At the r2SCAN+rVV10 level, Ba2NiZrS5 (space group Cmc21, #36) shows a distance between the nearest nickel and sulfur atoms of 2.25 Å, a distance between the nearest zirconium and sulfur atoms of 2.48 Å and a distance between the nearest barium and sulfur atoms of 3.03 Å. According to r²SCAN, Ba2Y(BO3)2Cl (space group P21/m, #11) has an optical permittivity ε_opt of 3.11, a phonon contribution to the static permittivity of 8.12, an optical index n of 1.76, an optical anisotropy Δn of 0.088, a reflectance in the transparent region below the gap of 0.076 and an electronic polarizability of 19.0 Å³ per formula unit. According to r²SCAN, Ba2Cu2TeSeF2 (space group P4mm) has a pressure coefficient of the band gap dE_g/dP of -17.8 meV/GPa, a calculated V(dE_g/dV) of 0.98 eV, a calculated derivative of the smallest direct gap with respect to ln V of 0.98 eV and a bulk modulus under hydrostatic loading of 55.0 GPa. At the r2SCAN+rVV10 level, Ba3AlP3 (space group Pnma) shows an energy separation ΔE to the next valence band of 0.00 eV. At the r²SCAN level, the 119Sn Mössbauer effect in Ag2MnSnS4 (space group Pmn21, #31) shows an isomer shift at Sn nuclei (CaSnO3 or SnO2 standard) of 1.43 mm/s, a ΔEQ(Sn) of -0.14 mm/s, a main component Vzz of the EFG tensor at Sn of 1.70 ×10²¹ V/m² and an EFG asymmetry parameter η at the Sn site of 0.38. According to r2SCAN+U, K2CePuO4 (space group P2/m, #10) has a magnetic polarization J of 0.49 T. At the r²SCAN level, farringtonite (Mg3(PO4)2) shows a Froehlich coupling parameter of the electron polaron of 2.18, a polaron binding energy E_pol (electron) of 180 meV, a conduction-band polaron mass of 0.78 mₑ, a Fröhlich polaron coupling constant for holes of 10.2 and an effective LO phonon energy ħω_LO of 80 meV. According to r²SCAN, HfRhSi2 (space group Pnma) has an average Bader charge of Hf of 1.59 e, an average Bader charge of Rh of -1.24 e and an average Bader charge of Si of -0.18 e. According to r²SCAN, HfTi2Ir (space group Immm, #71) has a distance between the nearest titanium and iridium atoms of 2.74 Å and a distance between the nearest hafnium and iridium atoms of 2.76 Å. At the HSE level, RhCo2 (space group P4/nmm, #129) (remark: doubtful: it includes the strain energy of another functional's geometry) shows a formation energy from the elements of -0.09 eV/atom. According to r2SCAN+SOC, MgZrN2 (space group R-3m, #166) has a S_undoped(900 K) of -391 μV/K. According to r²SCAN, Ce3Pr2NdN6 (space group C2/m, #12) has a bare plasma frequency ωpl of 2.36 eV, a Fermi-surface rms average of vF of 2.63 ×10⁵ m/s, an interconnect figure of merit ρλ of 27.0 ×10⁻¹⁶ Ω m², a min. plasma freq. of 1.79 eV, a maximum plasma frequency of 2.64 eV and a resistivity–mean free path product along the best axis of 22.5 ×10⁻¹⁶ Ω m². At the r²SCAN level, BiGeSbO6 (space group P312, #149) shows a root mean square atomic displacement (O, ∥ c, 298 K) of 0.084 Å and a 298 K rms displacement ⟨u_⊥c²⟩^(1/2) of oxygen atoms of 0.078 Å. At the vdW-DF-C09 level, a neutral Hf vacancy in Hf2ZrFe9 (space group R-3m) (36-atom cell, from the pure elements) (remark: doubtful: it includes the strain energy of another functional's geometry) shows a formation energy E_f of 4.47 eV. According to r²SCAN, YFeRuP2 (space group I-4m2, #119) has a rigidity modulus of 109 GPa, a tensile modulus of 267 GPa, a Poisson's ratio of 0.22, a mass per unit volume of 6.95 g cm⁻³, a bulk modulus under hydrostatic loading of 156 GPa and a universal elastic anisotropy index of 0.31. At the PET-OMat-S (machine-learned potential) level, NbPd2Al (space group P4/mmm, #123) (remark: without LO-TO splitting) shows a highest Γ-point phonon frequency of 295 cm⁻¹. According to r²SCAN, SrAg2MgF6 (space group P21/c, #14) (remark: without LO-TO splitting) has a highest Γ-point phonon frequency of 464 cm⁻¹. According to r²SCAN, Mo5As4 (space group I4/m, #87) has a Tc (μ* = 0.10) of 1.3 K and a Tc (μ* = 0.16) of 0.22 K. According to HSE, the (11-20) Cr2SbTe6 surface (space group P-31m, #162) (10.5 Å thick film) (remark: not the ground state) has a calculated band gap Eg of 0.00 eV. According to r2SCAN+rVV10 with HSE06 band edges, lanthanum(001) bonded to Hf-terminated strontium hafnate (010) has a Schottky barrier Φn of 0.81 eV. According to r²SCAN, Sc3Cu2In4 (space group C2/m, #12) has a main component Vzz of the EFG tensor at Cu of 1.99 ×10²¹ V/m², an EFG asymmetry parameter η at the Cu site of 0.15, a size of the Cu NMR quadrupolar coupling CQ of 10.6 MHz and a highest ν_NQR(Cu) of 5.31 MHz. At the r2SCAN+SOC level, mobile holes (h⁺) in CsGaS2-mC16 shows a S at carrier concentration 1e+18 cm⁻³ and T = 600 K of 754 μV/K, a S at carrier concentration 1e+19 cm⁻³ and T = 600 K of 556 μV/K, a S at carrier concentration 1e+20 cm⁻³ and T = 600 K of 358 μV/K and a S at carrier concentration 1e+21 cm⁻³ and T = 600 K of 172 μV/K. According to r²SCAN, Y2TiPt2In3 (space group Amm2, #38) has a stiffness matrix element C44 of 37.6 GPa, a stiffness matrix element C55 of 49.2 GPa and a stiffness matrix element C66 of 55.3 GPa. According to r2SCAN+D3(BJ), 1T-HfSe2 (space group P-3m1, #164) (-0.8% axial strain in the [11-20] direction) has a min. optical phonon freq. at Γ (imag. as negative) of 105.5 cm⁻¹. According to HSE, LiNbO3-type MgTiO3 (ε_biax = -2% in the (0001) plane) has a me* of 1.65 mₑ. According to HSE06+SOC, In0.25Al0.75N/In0.0625Ga0.9375N on GaN(0001) has a calculated Eg(first layer) of 3.569 eV and a calculated Eg(second layer) of 2.962 eV. According to r²SCAN, niobium deposited on cadmium sulfide (0001) has a γ_int of -0.59 J/m2. According to r²SCAN, Co2NiZnN (space group P4/mmm, #123) has a 450 nm reflectance of 37 %, a 550 nm reflectance of 47 %, a 633 nm reflectance of 51 % and a 650 nm reflectance of 51 %. According to r2SCAN+rVV10, Fm-3m Co(100) on Pm-3m ScF3(100) has a closest atomic contact across the interface of 2.12 Å and an interface dipole Δ of -0.42 eV. According to r2SCAN+rVV10, the (111) Sr3InO surface (space group Pm-3m, #221) (outermost layer O, subsurface Sr3In) has a workfunction of 3.16 eV. At the HISS level, TiNiGe (space group Pnma, #62) (ε_biax = -1.5% in the (001) plane) (remark: doubtful: the cell isn't fully relaxed) shows a total energy per atom referenced to zero strain of 6.697 meV atom⁻¹ and an average in-plane stress (tensile positive) of -5.508 GPa. At the rVV10 level, a nanosheet of ordered Hf0.6Zr0.4S0.4Se1.6 (space group Cm, #8) (2 monolayers) shows an energy of cleavage of 0.41 J/m2.